DFT results

tetragonal B3N2As (space group I-4m2, No. 119)
functional: GFN1-xTB (tight binding)
unit cell volume: 98.99 Å³
number of atoms in the cell: 12

monoclinic AuGeAs (space group C2, No. 5)
functional: DFT (r2SCAN)
unit cell volume: 261.0 Å³
number of atoms in the cell: 12

monoclinic thallium gallium iodide TlGa3I8 (space group C2/m, No. 12)
functional: r²SCAN+rVV10
unit cell volume: 1024 Å³
number of formula units Z: 2

monoclinic titanium dichloride (space group Cm, No. 8)
functional: PET-OMat-S+D3(BJ) (machine-learned potential)
unit cell volume (Z = 2): 113.3 Å³

monoclinic ordered Zn0.5Cd0.5P2 (space group Pc, No. 7)
functional: DFT (r2SCAN)
unit cell volume: 257.2 Å³
number of atoms in the cell: 12

tetragonal Au2AgAl intermetallic (space group P4/mmm, No. 123)
functional: PET-MAD-S 1.6 (machine-learned potential)
unit cell volume: 66.87 Å³
number of atoms in the cell: 4
volume per atom: 16.72 Å³

Ru6Cu2IrCo6 (space group Cm)
functional: DFT-PBEsol
remark: not the ground state
unit cell volume (Z = 2): 361.8 Å³

rhombohedral chromium sulfide chloride (space group R3m, No. 160)
functional: r²SCAN+rVV10
unit cell volume (hexagonal axes, Z = 3): 178.6 Å³
volume per atom: 19.84 Å³

rocksalt silver(I) chloride
functional: r²SCAN+D3(BJ)
unit cell volume (8 atoms): 167.0 Å³

orthorhombic InCuSn8 intermetallic (space group C222, No. 21)
functional: DFT (r2SCAN)
unit cell volume (Z = 2): 523.0 Å³

tetragonal zirconium silver silicide ZrAgSi (space group I4/mmm, No. 139)
functional: DFT-PBEsol
unit cell volume: 207.4 Å³
number of formula units Z: 4

InGa5AsSb5 (space group Cm)
functional: PET-OMat-S (machine-learned potential)
unit cell volume: 718.5 Å³
number of formula units Z: 2
volume per atom: 29.94 Å³